formula	symmetry	method	total spin moment [μB/formula unit]
PbTa<sub>3</sub>TiB<sub>4</sub>	Immm	r2SCAN meta-GGA	0.00